strontium ruthenium oxide (SrRuO3) [Cm] by DFT-r2SCAN → mean Sr Bader volume 16.3 Å3, mean Ru Bader volume 10.3 Å3, mean O Bader volume 12.4 Å3
Fe3Pd12Ga intermetallic [P4/mmm] by DFT-r2SCAN (remark: metallic, and in good metals electrons carry most of the heat) → Pugh ratio (K/G) 2.82, longitudinal wave velocity 5.00 km/s, S-wave velocity VS 2.45 km/s, average speed of sound 2.75 km/s, Debye temp. 337 K, minimum lattice thermal conductivity κ_min 0.93 W/mK
ordered Sr0.5Ca1.5Ge [Pmc2_1], Li at the Sr position (Li_Sr), under the most favorable growth conditions for the defect by r2SCAN with HSE06 band edges → formation energy (charge 0, Fermi level at VBM) 0.95 eV, formation energy (charge -1, Fermi level at VBM) 0.96 eV
cerium vanadium oxide (Ce3VO6) [R-3] by r2SCAN+U → magnetic moment at the Ce site 0.82 μ_B
lanthanum gold oxide (La5Au2O2) [Fmmm] by r2SCAN+rVV10 (remark: metallic, and in good metals electrons carry most of the heat) → Pugh ratio (K/G) 3.37, longitudinal wave velocity 3.59 km/s, S-wave velocity VS 1.65 km/s, average speed of sound 1.86 km/s, Debye temp. 187 K, minimum lattice thermal conductivity κ_min 0.43 W/mK
ZrNi5Al4 intermetallic [P4/mmm] by DFT-r2SCAN → magnetic moment at the Zr site 0.19 μ_B
TlCuHfS3 [Pnma], (001) surface by DFT-r2SCAN → surface ionization potential 4.66 eV
rubidium copper vanadium sulfide (RbCu2VS4) [Ama2], F at the S position (F_S), 4b lattice site, (x, y, z) = (0.25, 0.3, 0.51), growth limit where this defect forms most easily by r2SCAN with HSE06 band edges (remark: further charges may be stable) → formation energy (charge +1, Fermi level at VBM) 0.08 eV, formation energy (charge 0, Fermi level at VBM) 1.05 eV
calcium palladium boride (CaPd3B) [P4mm] by DFT-PBEsol → atomic volume 15.2 Å³ per atom
P4/mmm MnIr(101) on Pm-3m TbHg(111) by r2SCAN+rVV10 → work of interfacial separation 3.14 J/m², shortest distance across the interface 2.72 angstrom, work function of the film minus that of the substrate 1.24 eV
InSnAsSe [P3m1] by r2SCAN+rVV10 → effective mass of holes in the a–b plane 0.58 m₀, m*h,∥c 0.099 m₀
Be3Hg2Se3Te2 [Cm] by DFT-PBEsol → ΔEf -0.37 eV/atom
silver scandium sulfide (AgScS2) [P-3m1], antisite Sc on the Ag sublattice (Sc_Ag) by r2SCAN with HSE06 band edges (remark: further charges may be stable) → number of singly occupied orbitals in the +2 charge state 0.00, number of singly occupied orbitals in the +1 charge state 1
lithium chromium oxide (Li3CrO4) [P2_12_12_1] by r2SCAN+U → cv at 298 K 1.04 J/g·K
Hf2Co2Ni5 intermetallic [C2/m] by DFT-r2SCAN → K0 197 GPa
V2Fe3Ni4 intermetallic [C2/m] by DFT-r2SCAN → K0 182 GPa